## Cd2PbSe2Te (P3m1)
DFT-LDA results
ΔHf: -0.34 eV per atom

## IrNiCuAg4 (Cm)
r2SCAN meta-GGA results
ΔHf: 0.30 eV per atom